Calculated properties

formula; symmetry; functional; remark; result
LaTiGaGe2; No. 119; PET-OMat-S (machine-learned potential); -; "volume of the unit cell (10 atoms) 206.6 Å³; volume per atom 20.66 Å³"
TaMoCo; No. 107; r2SCAN; doubtful; "unit-cell volume 90.52 Å³; number of atoms in the cell 6"